DFT results

## NiMn2O8 in P-3, trigonal
HSE06 results
calculated band gap: 2.23 eV

## C15H9NO4 in P-1, triclinic
HSE06 results
calculated band gap: 2.32 eV

## β-silver orthovanadate
HSE06 results
calculated band gap: 2.02 eV

## Pb5ZnSe2Te4 in P3m1, trigonal
HSE06 results
calculated band gap: 0.99 eV

## α-zinc pyrovanadate
HSE06 results
calculated band gap: 4.04 eV

## Cu2HgPbSeTe3 in Cm, on the lattice of Cu2HgGeSeTe3
r2SCAN results
calculated band gap: 0.00 eV

## Nb2PdTe5 in C2/m, monoclinic
HSE06 results
calculated band gap: 0.00 eV

## SrBi3O4Cl3 in I4mm, tetragonal
HSE06 results
calculated band gap: 1.73 eV

## PuSI in Pmmn
HSE06 results
calculated band gap: 1.66 eV

## Mg2AgAu5 in I4/mmm, tetragonal
HSE06 results
calculated band gap: 0.00 eV

## Cs2ReBrCl5 in I4mm, tetragonal
HSE06 results
calculated band gap: 3.02 eV

## GaGeSe in R-3m, rhombohedral
GW (G₀W₀@r2SCAN) results
calculated band gap: 1.16 eV

## CdSn2ZnO4 in Imm2, on the lattice of MgSn2ZnO4
GW (G₀W₀@HSE06) results
calculated band gap: 1.95 eV

## Fr3Cm(PO4)2 in P-3m1, trigonal
HSE06 results
calculated band gap: 5.59 eV

## In2AlBAs4 in Amm2, orthorhombic, fixed In2AlBP4 cell
HISS results
calculated band gap: 0.78 eV

## Zn3Sn3Sb6O16 in Pccm, orthorhombic
HSE06 results
calculated band gap: 2.39 eV

## V4InC2S in P-6m2, hexagonal
r2SCAN results
calculated band gap: 0.00 eV

## rock-salt CaO in Fm-3m, -3% biaxial strain in the (111) plane, other dimensions held
AM05 results
calculated band gap: 3.51 eV
measured: unstrained CaO (rock-salt, Fm-3m): band gap 7.09 eV

## Mn2OF3 in Imma, orthorhombic
HSE06 results
calculated band gap: 1.37 eV

## Ru2GeP in P21/c
HSE06 results
calculated band gap: 0.00 eV

## Ba28In11 in Imm2, orthorhombic
r2SCAN results
calculated band gap: 0.00 eV

## spinel cadmium indium sulfide
GW (G₀W₀@r2SCAN) results
calculated band gap: 2.34 eV
measured: band gap 2.3 eV (spinel)

## LaPd2 in I4/mmm, tetragonal
r2SCAN results
calculated band gap: 0.00 eV

## Hf2AuC in P63/mmc, hexagonal
r2SCAN results
calculated band gap: 0.00 eV